First-principles data

| Compound | Space group | Method | Vibrational entropy (50 K) [J/(mol K)] | Vibrational entropy (100 K) [J/(mol K)] | Vibrational entropy (200 K) [J/(mol K)] | Vibrational entropy (298 K) [J/(mol K)] | Vibrational entropy (600 K) [J/(mol K)] | Vibrational entropy (1000 K) [J/(mol K)] |
|---|---|---|---|---|---|---|---|---|
| layered double perovskite La$_2$CuSnO$_6$ | - | r2SCAN | 17 | 62 | 155 | 231 | 387 | 510 |
| ZnInON | Pmc2$_1$, No. 26 | r2SCAN | 8.4 | 28.0 | 64.0 | 93.2 | 154.8 | 203.6 |
| sulvanite Cu$_3$NbTe$_4$ | P$\bar{4}$3m, No. 215 | r2SCAN+rVV10 | 45.6 | 122.4 | 236.8 | 311.2 | 447.2 | 548.0 |
| Co2P-type MnFeP | - | r2SCAN | 2.4 | 14.1 | 43.8 | 67.8 | 116.1 | 153.3 |
| dibarium silicide (Ba2Si) | Fm$\bar{3}$m, No. 225 | r2SCAN | 30.9 | 67.5 | 114.0 | 142.8 | 194.4 | 232.5 |
| Sr$_2$GdO$_4$ | Pbam, No. 55 | r2SCAN | 13.3 | 49.7 | 123.9 | 182.0 | 295.4 | 382.9 |
| La$_2$Cu$_2$O$_5$ | C2/m, No. 12 | r2SCAN | 14.4 | 56.7 | 144.9 | 214.2 | 357.3 | 468.0 |
| MgHgS$_2$ | R3m, No. 160 | r2SCAN | 28.0 | 56.4 | 104.8 | 139.2 | 205.6 | 255.6 |